Simulation summary

Q: What does WC give for Ba<sub>4</sub>GaGe<sub>7</sub> (space group #187)?
A: The unit cell volume (Z = 1) is 328.5 Å³.

Q: What does SevenNet-l3i5 (machine-learned potential) give for FePd<sub>3</sub>B<sub>2</sub> (space group #42) (remark: not the ground state)?
A: The volume of the conventional unit cell is 272.8 Å³ and the number of formula units Z is 4.

Q: What does PET-OMAD-S+D3(BJ) (machine-learned potential) give for PdSnS<sub>4</sub> (space group #12)?
A: The conventional cell volume (Z = 2) is 227.7 Å³.

Q: What does HSE06 hybrid DFT give for Na2TiO3 (space group C2/m)?
A: The unit-cell volume is 268.3 Å³ and the number of atoms in the cell is 24.